{"formula": "LaSF(001) on a SiC(110) (F-43m) substrate", "xc": "r2SCAN+rVV10 with HSE06 band edges", "valence offset (film less substrate) [eV]": -1.02, "conduction offset (film less substrate) [eV]": -0.89}
{"formula": "MnTiO3(10-14) on a BaSnF6(01-12) substrate", "xc": "r2SCAN+rVV10 with HSE06 band edges", "valence offset (film less substrate) [eV]": 4.05, "conduction offset (film less substrate) [eV]": -0.350}
{"formula": "P-4m2 AlInP2(100) [zincblende (110)] on C2/c Li3TaO4(001)", "xc": "r2SCAN+rVV10 with HSE06 band edges", "valence offset (film less substrate) [eV]": 3.30, "conduction offset (film less substrate) [eV]": -0.67}
{"formula": "RbLuS2(0001) on a GaP(110) substrate, fit 3", "xc": "r2SCAN+rVV10 with HSE06 band edges", "valence offset (film less substrate) [eV]": 1.16, "conduction offset (film less substrate) [eV]": 2.18}
{"formula": "trigonal SiO2(01-11) on a cubic C(110) substrate", "xc": "r2SCAN+rVV10 with HSE06 band edges", "valence offset (film less substrate) [eV]": -2.70}
{"formula": "trigonal La2O3(0001) on a La2Si2O7(001) substrate", "xc": "r2SCAN+rVV10 with HSE06 band edges", "valence offset (film less substrate) [eV]": 0.829, "conduction offset (film less substrate) [eV]": -0.845}
{"formula": "Bi2SiO5(100) on a PtP2(110) substrate", "xc": "r2SCAN+rVV10 with HSE06 band edges", "valence offset (film less substrate) [eV]": -2.13}
{"formula": "NdSF(001) on a CaS(100) substrate", "xc": "r2SCAN+rVV10 with HSE06 band edges", "remark": "4f levels left out", "valence offset (film less substrate) [eV]": 0.106, "conduction offset (film less substrate) [eV]": -1.24}
{"formula": "CdZnTe2(100) [zincblende (110)] on a BP(110) substrate", "xc": "r2SCAN+rVV10 with HSE06 band edges", "valence offset (film less substrate) [eV]": -0.13, "conduction offset (film less substrate) [eV]": -0.55}
{"formula": "MgAl2O4(100) on a ZnAl2Se4(100) substrate", "xc": "r2SCAN+rVV10 with HSE06 band edges", "valence offset (film less substrate) [eV]": -2.72, "conduction offset (film less substrate) [eV]": 1.32}
{"formula": "SiGe(110) on a SiS2(010) substrate", "xc": "r2SCAN+rVV10 with HSE06 band edges", "valence offset (film less substrate) [eV]": 2.31, "conduction offset (film less substrate) [eV]": -0.560}
{"formula": "Li3Sb(100) on a MgO(100) substrate", "xc": "r2SCAN+rVV10 with HSE06 band edges", "valence offset (film less substrate) [eV]": 4.34, "conduction offset (film less substrate) [eV]": -1.32}